- Ba3Se4I2 [C2/c]: r2SCAN+rVV10 stiffness matrix element C11 48.3 GPa, stiffness matrix element C12 24.8 GPa, stiffness matrix element C13 23.0 GPa, stiffness matrix element C22 50.6 GPa, stiffness matrix element C23 22.0 GPa, stiffness matrix element C33 39.4 GPa
- Bi5O7(NO3) [P21/c]: r²SCAN stiffness matrix element C46 -2.0 GPa
- Ta4Nb3Au2 [C2/m]: r²SCAN stiffness matrix element C11 273 GPa, stiffness matrix element C12 171 GPa, stiffness matrix element C13 132 GPa, stiffness matrix element C22 252 GPa, stiffness matrix element C23 178 GPa, stiffness matrix element C33 275 GPa
- BaCaAl [I4mm]: r²SCAN stiffness matrix element C11 35.8 GPa, stiffness matrix element C12 11.7 GPa, stiffness matrix element C13 14.7 GPa, stiffness matrix element C33 25.8 GPa, stiffness matrix element C44 15.0 GPa, stiffness matrix element C66 23.5 GPa
- Ca5Cr3O13 [P1]: r2SCAN+U stiffness matrix element C45 0.1 GPa, stiffness matrix element C46 0.4 GPa, stiffness matrix element C56 -4.0 GPa
- YMo2B6 [Immm]: r²SCAN stiffness matrix element C11 424 GPa, stiffness matrix element C12 155 GPa, stiffness matrix element C13 106 GPa, stiffness matrix element C22 407 GPa, stiffness matrix element C23 173 GPa, stiffness matrix element C33 494 GPa
- TiNb2Mo [Fm-3m]: r²SCAN stiffness matrix element C11 261 GPa, stiffness matrix element C12 129 GPa, stiffness matrix element C44 28.0 GPa
- Y2NiIrAl4 [Amm2]: r²SCAN stiffness matrix element C11 168 GPa, stiffness matrix element C12 91.1 GPa, stiffness matrix element C13 56.9 GPa, stiffness matrix element C22 188 GPa, stiffness matrix element C23 67.2 GPa, stiffness matrix element C33 139 GPa